Computed values

MACE-MPA-0 (machine-learned potential) predicts that SrLuSb (I4/mmm, tetragonal) has a lowest optical phonon at the zone centre (negative if imaginary) of 53.90 cm⁻¹.